NaInS$_{2}$ (R$\bar{3}$m) by G₀W₀@r2SCAN (with r2SCAN's spin-orbit coupling added) => theoretical offset of the smallest direct gap above the band gap in G0W0 with SOC 0.25 eV
Bi$_{3}$ScO$_{6}$ (R$\bar{3}$) by G₀W₀@r2SCAN (with r2SCAN's spin-orbit coupling added) => theoretical offset of the smallest direct gap above the band gap in G0W0 with SOC 0.13 eV